Simulation summary

Compound, Symmetry, Functional, Remark, Result
RuRh₂, "Immm, orthorhombic", r2SCAN meta-GGA, -, unit cell volume 82.08 Å³; number of formula units Z 2; volume per atom 13.68 Å³
Ga₂YLaO₆, "P4/mmm, tetragonal", SevenNet-0 (machine-learned potential), -, unit cell volume (10 atoms) 116.5 Å³
ruthenium tetraphosphide, "P4₁2₁2, tetragonal", r2SCAN+rVV10, -, conventional cell volume (20 atoms) 308.2 Å³
orthorhombic silicon disulfide, -, PET-OMat-S+D3(BJ) (machine-learned potential), -, volume of the unit cell (12 atoms) 285.4 Å³
BiPb, "P-6m2, hexagonal", DFT-LDA, -, unit cell volume (Z = 1) 58.61 Å³
beta-cesium chloride, -, DFT (PBEsol), -, unit-cell volume 327.6 Å³; number of atoms in the cell 8; volume per atom 40.96 Å³
PtSn₂WS₈, "P2/m, monoclinic", r2SCAN+rVV10, -, unit cell volume 251.9 Å³; number of atoms in the cell 12
Ni₅LaP₃, "Cmcm, orthorhombic", r2SCAN meta-GGA, -, cell volume (36 atoms) 481.3 Å³
ordered ZnSe₀.₇₅S₀.₂₅, "P-43m, cubic", RPBE, -, volume of the conventional unit cell 187.9 Å³; number of atoms in the cell 8
MgCd₅S₄Te₂, "P3m1, trigonal", HSE06 hybrid DFT, -, cell volume V 336.8 Å³; number of formula units Z 1
SnHfO₄, "Pm, monoclinic", r2SCAN meta-GGA, -, unit cell volume 69.66 Å³; number of formula units Z 1; volume per atom 11.61 Å³
ZnMgSi₂P₄, "I-4, tetragonal", r2SCAN meta-GGA, -, unit cell volume 318.5 Å³; number of atoms in the cell 16
Ti₂ZrGeO₈, "Cm, monoclinic", rigid-ion Morse (force field), -, unit cell volume (Z = 2) 284.8 Å³
BiGaSr₂As, "P2₁/m, monoclinic", r2SCAN+rVV10, -, unit cell volume (10 atoms) 318.5 Å³
CsTl4FeO4, I-4, DFT (PBE), -, unit-cell volume (Z = 2) 591.6 Å³
La₆GePb₂, "Amm2, orthorhombic", SevenNet-0 (machine-learned potential), doubtful, volume of the unit cell (Z = 2) 606.8 Å³; volume per atom 33.71 Å³